r2SCAN run on Zr4W3 (space group P6/mmm) finished: real part of the relative permittivity at 633 nm = -0.98, ε″(633 nm) = 32
r2SCAN run on U2Al3C4 (space group P63/mmc) finished: real part of the relative permittivity at 633 nm = 11, ε″(633 nm) = 9.9
r2SCAN run on AgInSc (space group P-62m, No. 189) finished: real part of the relative permittivity at 633 nm = -3.6, ε″(633 nm) = 20
r2SCAN run on Au7Ca2Cu (space group P-4m2, No. 115) finished: real part of the relative permittivity at 633 nm = -4.7, ε″(633 nm) = 11
r2SCAN run on Cr2V5W5 (space group C2/m, No. 12) finished: real part of the relative permittivity at 633 nm = 0.81, ε″(633 nm) = 27
r2SCAN run on Co5Hf (space group P6/mmm, No. 191) finished: real part of the relative permittivity at 633 nm = -3.2, ε″(633 nm) = 25
r2SCAN run on AgGaLa2Rh (space group P21/m, No. 11) finished: real part of the relative permittivity at 633 nm = -2.4, ε″(633 nm) = 17
r2SCAN run on AuGeLaZn2 (space group Imm2, No. 44) finished: real part of the relative permittivity at 633 nm = 1.9, ε″(633 nm) = 18